Calculated properties

DFT (r2SCAN) gives Fe2Pt8Ga (C2/m) a mean Bader basin volume (Fe) of 9.5 Å³, a mean Bader basin volume (Pt) of 16.6 Å³ and a mean Bader basin volume (Ga) of 10.6 Å³. r2SCAN+U gives KPuV2O8 (C2/m) a mean Bader basin volume (K) of 21.3 Å³, a mean Bader basin volume (Pu) of 14.8 Å³, a mean Bader basin volume (V) of 7.8 Å³ and a mean Bader basin volume (O) of 18.4 Å³. DFT (r2SCAN) predicts that TaCo4B2 (Cmmm) has a mean Bader basin volume (Ta) of 12.0 Å³, a mean Bader basin volume (Co) of 9.9 Å³ and a mean Bader basin volume (B) of 8.7 Å³. r2SCAN+U predicts that K2CeTa5O15 (P4/mbm) has a mean Bader basin volume (K) of 18.7 Å³, a mean Bader basin volume (Ce) of 16.4 Å³, a mean Bader basin volume (Ta) of 9.0 Å³ and a mean Bader basin volume (O) of 14.1 Å³. r2SCAN+rVV10 predicts that CaICl2 (P-1) has a mean Bader basin volume (Ca) of 13.2 Å³, a mean Bader basin volume (I) of 49.0 Å³ and a mean Bader basin volume (Cl) of 34.6 Å³. DFT (r2SCAN) predicts that YPd3O6 (Cmmm) has a mean Bader basin volume (Y) of 12.0 Å³, a mean Bader basin volume (Pd) of 13.9 Å³ and a mean Bader basin volume (O) of 11.1 Å³. r2SCAN+U gives Y2MnCrO6 (P21/c) a mean Bader basin volume (Y) of 11.9 Å³, a mean Bader basin volume (Mn) of 7.6 Å³, a mean Bader basin volume (Cr) of 7.5 Å³ and a mean Bader basin volume (O) of 12.0 Å³. DFT (r2SCAN) gives Hf2CuGe2 (C2/m) a mean Bader basin volume (Hf) of 15.2 Å³, a mean Bader basin volume (Cu) of 14.0 Å³ and a mean Bader basin volume (Ge) of 19.6 Å³.